PBEsol+DMFT run on tetragonal FeV2InN [P4/mmm, no. 123], in the unit cell of FeCo2InN finished: linear specific heat coefficient γ = 25.355 mJ/(mol K²)
r2SCAN run on orthorhombic Cu2SnSeS2 [Cmc2_1, no. 36] finished: CV at 50 K = 51.6 J/(mol K), CV at 100 K = 94.2 J/(mol K), CV at 200 K = 129.0 J/(mol K), CV at 298 K = 139.2 J/(mol K), CV at 600 K = 147.0 J/(mol K), CV at 1000 K = 148.8 J/(mol K)
PBEsol+DMFT run on Nb3W2Mo2 [Fmmm] finished: linear specific heat coefficient γ = 9.002 mJ/(mol K²)
r2SCAN+rVV10 run on rhombohedral Cs3Tb2Br9 [R-3c, no. 167] finished: CV at 50 K = 224 J/(mol K), CV at 100 K = 300 J/(mol K), CV at 200 K = 335 J/(mol K), CV at 298 K = 343 J/(mol K), CV at 600 K = 347 J/(mol K), CV at 1000 K = 349 J/(mol K)
r2SCAN run on hexagonal MnPtSi [P-6m2, no. 187] finished: convex hull distance ΔE_hull = 73 meV per atom, cohesive energy = 5.12 eV atom⁻¹, DOS at the Fermi level = 0.36 per eV per atom, unrenormalised electronic heat capacity coefficient = 2.58 mJ/(mol K²), mass density = 10.57 g/cm³, E_form (SOC) = -0.582 eV atom⁻¹
r2SCAN run on orthorhombic KGa(SeO3)2 [Pnma, no. 62] finished: CV at 50 K = 41 J/(mol K), CV at 100 K = 95 J/(mol K), CV at 200 K = 157 J/(mol K), CV at 298 K = 191 J/(mol K), CV at 600 K = 230 J/(mol K), CV at 1000 K = 242 J/(mol K)
PBEsol+DMFT run on monoclinic Sc3HfZr2Ni6 [C2/m, no. 12] finished: linear specific heat coefficient γ = 28.14 mJ/(mol K²)
r2SCAN run on cubic ScIrBi [F-43m, no. 216] finished: convex hull distance ΔE_hull = 54 meV per atom, cohesive energy = 5.17 eV atom⁻¹, DOS at the Fermi level = 0.80 per eV per atom, unrenormalised electronic heat capacity coefficient = 5.67 mJ/(mol K²), mass density = 11.09 g/cm³, E_form (SOC) = -0.631 eV atom⁻¹